DFT results

| crystal | symmetry | method | unit cell volume [Å³] | number of formula units Z |
|---|---|---|---|---|
| YRh2Si | P63/mmc | r²SCAN | 396.2 | 6 |